Calculated properties

At the HSE06 level, Pd2Au3AgIn3 [P-62m] (at 5 GPa) shows a calculated band gap of 0.00 eV.

At the r²SCAN level, La2Mo2Si2C [#12] shows a lightness in the CIE L*a*b* color space of 75, an a* value of 0.00, a b* of 2 and a CIELAB chroma C* of 2.

According to PBEsol, CdPt2Si2 [#12] (lattice parameters set to MgPt2Si2 values) has a density of states within about 0.2 eV of the Fermi energy of 0.330 states/eV per atom.

At the r²SCAN+U and HSE06 level, SrCr2O4 [Pmmn] shows a centre of the most intense infrared absorption band of 471 cm-1, an integrated IR intensity (strongest peak) of 1424 km/mol, a total intensity of the IR-active modes of 4560 km/mol and a highest polar LO phonon frequency of 696 cm-1.